- rhombohedral ZnBeTe2 [R3m]: r²SCAN+rVV10 volume per atom 25 A^3/atom
- Pd2Si [P-62m]: revTPSS calculated VBM–CBM gap 0.0 eV [lab value: band gap = 0 eV (a metal, no gap)]
- rhombohedral MgTiN2 [R-3m], (11-20) surface, 13.5 Å film: HSE06 calculated VBM–CBM gap 1.6 eV
- a-HfO2, Ru atom occupying a Hf site, mean over sites: HSE06 (remark: this method failed its lab check; a learned potential made the glass) donor level (0/+1) above Ev 1.84 eV, donor level (0/+1) below Ec 3.78 eV, acceptor level (-1/0) above Ev 2.81 eV, acceptor level (-1/0) below Ec 2.80 eV
- Y4O4Te3 [Amm2]: r2SCAN volume per atom 20 A^3/atom
- pyrochlore Tb2Ru2O7: r²SCAN shifted to the HSE06 gap (remark: 4f levels left out) refractive index n (λ → ∞) 2.58, high-frequency dielectric constant ε∞ 6.67, refractive index at a wavelength of 589 nm 2.94, direct optical absorption onset E_onset at 1 μm⁻¹ 1.85 eV, calculated absorption threshold measured from the band-gap energy 0.28 eV, direct optical absorption onset E_onset at 10 μm⁻¹ 2.03 eV
- trigonal Li2TeBr6 [P-31m]: rVV10 formation enthalpy -1.2 eV/atom
- rhombohedral Tl3La3NpS8 [R-3m]: r²SCAN+rVV10 volume per atom 30 A^3/atom
- monoclinic Ba6NiAu3 [P2_1/c]: r2SCAN 5d-projected local density of states at the Fermi level per eV per barium atom 0.66, 3d-projected local density of states at the Fermi level per eV per nickel atom 0.15, 5d-projected local density of states at the Fermi level per eV per gold atom 0.025
- tetragonal Li2CaUF8 [I-4]: HSE06 calculated minimum direct band gap 3.44 eV
- wolframite-type ScNbO4 [P2/c], O vacancy, site 4g at 0.28 0.39 0.06: DD-RSH-CAM (remark: further charges may be stable) zero-phonon line for hole capture in charge state +1 4.29 eV, dFC (hole capture, initial charge state +1) 1.17 eV, average vibrational quantum for hole capture by a center of charge +1 68 meV, lower limit on the Huang–Rhys factor for hole capture by a center of charge +1 17.3, classical hole capture barrier (q = +1) 2.07 eV, vertical emission energy for radiative hole capture by the +1 state 3.11 eV
- cubic RuZnGaAl [F-43m]: MACE-MPA-0 (machine-learned potential) lowest q = 0 optical phonon frequency ν_opt (minus sign if imaginary) 65.26 cm-1